Calculated properties

AlCu<sub>2</sub>S<sub>3</sub>SeTl (P1) / DFT (r2SCAN) / average bond length from S to its 4 closest atoms: 2.367 angstrom
La<sub>4</sub>Po<sub>2</sub>SSe<sub>3</sub> (Cm) / DFT-PBEsol / average bond length from S to its 4 closest atoms: 2.867 angstrom / average bond length from Se to its 4 closest atoms: 2.921 angstrom